First-principles data

r2SCAN with HSE06 band edges run on chalcopyrite Ga₂AsP in I4̄2d, substitutional silicon impurity at the gallium site (Si_Ga) (remark: further charges may be stable) finished: transition level above valence band (+1/-1) = 1.97 eV, transition level below conduction band (+1/-1) = 0.08 eV
HSE06 run on monoclinic barium magnesium fluoride (Ba₂Mg₃F₁₀) in C2/m, substitutional sulfur impurity at the fluorine site (S_F), site 4i at 0.37 0 0.26 (remark: further charges may be stable) finished: transition level above valence band (0/-1) = 4.55 eV, transition level below conduction band (0/-1) = 4.94 eV
HSE06 run on beta-Ga₂O₃ in C2/m, chlorine–carbon defect pair (Cl_O–C_O) (remark: C_O–Cl_O(+5) may not be converged; the host may rearrange around C_O–Cl_O(+5)) finished: transition level above valence band (+5/+1) = 1.99 eV, transition level below conduction band (+5/+1) = 2.19 eV
DD-RSH-CAM run on defect chalcopyrite CdAl2Te4 in I-4, Al on Cd's site (remark: further charges may be stable) finished: transition level above valence band (+1/-1) = 2.36 eV, transition level below conduction band (+1/-1) = 0.53 eV
r2SCAN with HSE06 band edges run on tetragonal SnZn₂SiP₄ in I4̄, interstitial hydrogen (Hᵢ) finished: transition level above valence band (+1/-1) = 1.28 eV, transition level below conduction band (+1/-1) = 0.67 eV
r2SCAN with HSE06 band edges run on Sr2Zr3O8 in C2/m, F on O's site, site 8j at 0.1 0.22 0.89 (remark: further charges may be stable) finished: transition level above valence band (+1/0) = 4.78 eV, transition level below conduction band (+1/0) = 0.73 eV
HSE06 run on monoclinic Sn₂P₂Se₆ in P2₁/c, substitutional oxygen impurity at the selenium site (O_Se), site 4e at 0.1 0.19 0.94 finished: transition level above valence band (0/-2) = 1.55 eV, transition level below conduction band (0/-2) = 0.16 eV
HSE06 run on hexagonal yttrium fluoride (YF₃) in P6₃/m, yttrium self-interstitial (Yᵢ) finished: transition level above valence band (+3/+2) = 7.95 eV, transition level below conduction band (+3/+2) = 2.48 eV, transition level above valence band (+2/0) = 8.21 eV, transition level below conduction band (+2/0) = 2.22 eV
r2SCAN with HSE06 band edges run on half-Heusler ScNiSb in F-43m, interstitial H (remark: further charges may be stable) finished: transition level above valence band (+1/-1) = 0.33 eV, transition level below conduction band (+1/-1) = 0.06 eV
PBE0 run on wurtzite AlN in P6₃mc, germanium–germanium defect pair (Ge_Al–Ge_Al) finished: transition level above valence band (+2/0) = 4.51 eV
HSE06 run on beta-GeSe₂ in P2₁/c, substitutional arsenic impurity at the selenium site (As_Se), site 4e at 0.43 0.17 0.4 finished: transition level above valence band (+1/0) = 1.08 eV, transition level below conduction band (+1/0) = 1.44 eV, transition level above valence band (0/-1) = 1.45 eV, transition level below conduction band (0/-1) = 1.07 eV
HSE06 run on amorphous Al–Hf–O (25 at.% Al, 12.5 at.% Hf and 62.5 at.% O), interstitial carbon (Cᵢ), mean over sites (remark: this method failed its lab check; a learned potential made the glass) finished: transition level above valence band (0/-2) = 3.70 eV, transition level below conduction band (0/-2) = 2.03 eV, transition level above valence band (-2/-4) = 4.18 eV, transition level below conduction band (-2/-4) = 1.55 eV, transition level above valence band (+2/-1) = 3.66 eV, transition level below conduction band (+2/-1) = 2.07 eV
r2SCAN with HSE06 band edges run on monoclinic calcium zirconium oxide (Ca₂Zr₃O₈) in C2/m, zirconium vacancy (V_Zr), site 2a at 0 0 0 finished: transition level above valence band (-3/-4) = 2.38 eV, transition level below conduction band (-3/-4) = 3.01 eV
HSE06 run on triclinic In₂ZnTeSe₃ in P1, interstitial hydrogen (Hᵢ) finished: transition level above valence band (+1/-1) = 1.48 eV, transition level below conduction band (+1/-1) = 0.18 eV
r²SCAN run on amorphous Zr–O (33.3 at.% Zr and 66.7 at.% O), substitutional calcium impurity at the zirconium site (Ca_Zr), mean over sites (remark: the same calculation in HSE06 failed its lab check; a learned potential made the glass) finished: transition level above valence band (0/-1) = 1.27 eV, transition level above valence band (-1/-2) = 0.51 eV, transition level above valence band (0/-2) = 0.89 eV
HSE06 run on rhombohedral magnesium cadmium selenide (MgCdSe₂) in R3m, substitutional dysprosium impurity at the cadmium site (Dy_Cd) (remark: 4f levels left out) finished: transition level above valence band (+1/0) = 2.27 eV, transition level below conduction band (+1/0) = 0.04 eV
HSE06 run on tetragonal Hg₂CuBS₄ in I4̄, interstitial hydrogen (Hᵢ) finished: transition level above valence band (+1/0) = 1.25 eV, transition level below conduction band (+1/0) = 0.00 eV
HSE06 run on LiCa7Ge3H3 in Pnma, interstitial Li finished: transition level above valence band (+1/0) = 1.23 eV, transition level below conduction band (+1/0) = 0.01 eV
r2SCAN with HSE06 band edges run on orthorhombic calcium gallium oxide (CaGa₂O₄) in Pna2₁, gallium vacancy (V_Ga), site 4a at 0.15 0.24 0.35 (remark: further charges may be stable) finished: transition level above valence band (-1/-3) = 2.49 eV, transition level below conduction band (-1/-3) = 2.38 eV
DD-RSH-CAM run on rhombohedral Ba₂MgB₂O₆ in R3̄m, oxygen vacancy (V_O) finished: transition level above valence band (-1/-2) = 6.77 eV, transition level below conduction band (-1/-2) = 1.70 eV
HSE06 run on C17H10AgF5N4O2 in P-1, S on F's site, site 2i at 0.39 0.67 0.2 finished: transition level above valence band (+1/0) = 0.62 eV, transition level below conduction band (+1/0) = 2.20 eV, transition level above valence band (0/-1) = 1.70 eV, transition level below conduction band (0/-1) = 1.12 eV
HSE06 run on chalcopyrite SnMgP₂, substitutional oxygen impurity at the phosphorus site (O_P) finished: transition level above valence band (+1/0) = 0.73 eV, transition level below conduction band (+1/0) = 1.36 eV, transition level above valence band (0/-1) = 1.23 eV, transition level below conduction band (0/-1) = 0.87 eV
HSE06 run on ferroelectric orthorhombic HfO₂, magnesium–lanthanum defect pair (Mg_Hf–La_Hf) (remark: the host may rearrange around La_Hf–Mg_Hf(+2); the host may rearrange around La_Hf–Mg_Hf(+1)) finished: transition level above valence band (+2/+1) = 0.36 eV, transition level below conduction band (+2/+1) = 5.73 eV
HSE06 run on BaYCuSe3 in Cmcm, Cu vacancy finished: transition level above valence band (0/-1) = 0.04 eV, transition level below conduction band (0/-1) = 1.74 eV